We ran r2SCAN meta-GGA on the (01-12) surface of Pt3B2 (R-3c) (ending in Pt over B) and found that its scalar surface stress ½ Tr f (positive if tensile) is 3.3 N/m.
We ran r2SCAN meta-GGA on the (100) face of ScIrGe (No. 62) (outermost layer Sc, subsurface Ir) and found that its scalar surface stress ½ Tr f (positive if tensile) is 0.1 N/m.
When the (10-10) face of MnNiAs (No. 189) (outermost layer Mn, subsurface As) is calculated with r2SCAN meta-GGA, the scalar surface stress ½ Tr f (positive if tensile) is 1.9 N/m.
We ran r2SCAN meta-GGA on the (001) face of YMnRuGe2 (No. 119) (outermost layer half a layer of Y, subsurface Ge) and found that its scalar surface stress ½ Tr f (positive if tensile) is 0.5 N/m.
We ran r2SCAN meta-GGA on the (010) surface of TaNb5 (Cmmm) (ending in 2 Nb over TaNb) and found that its scalar surface stress ½ Tr f (positive if tensile) is 1.2 N/m.
We ran r2SCAN+rVV10 on the (0001) face of SrZn2Sb2 (No. 164) (outermost layer Zn, subsurface Sb) and found that its scalar surface stress ½ Tr f (positive if tensile) is 0.3 N/m.
We ran r2SCAN meta-GGA on the (103) face of CePd2As2 (No. 139) (outermost layer Pd, subsurface As) and found that its scalar surface stress ½ Tr f (positive if tensile) is 1.1 N/m.
When the (100) face of LaMgRh (No. 62) (outermost layer Mg, subsurface La) is calculated with r2SCAN meta-GGA, the scalar surface stress ½ Tr f (positive if tensile) is 1.6 N/m.
We ran r2SCAN meta-GGA on the (001) surface of NbCoAs (Pnma) (ending in Nb over As) and found that its scalar surface stress ½ Tr f (positive if tensile) is 3.1 N/m.
We ran r2SCAN meta-GGA on the (105) face of Ba3Sn2 (No. 96) (outermost layer BaSn, subsurface Ba2Sn) and found that its scalar surface stress ½ Tr f (positive if tensile) is 0.3 N/m.
We ran r2SCAN meta-GGA on the (110) face of ZrWMo (No. 74) (outermost layer half a layer of WMo, subsurface Zr) and found that its scalar surface stress ½ Tr f (positive if tensile) is 3.2 N/m.
We ran r2SCAN meta-GGA on the (01-12) face of EuCuO2 (No. 166) (outermost layer O, subsurface EuCu) and found that its scalar surface stress ½ Tr f (positive if tensile) is 0.4 N/m.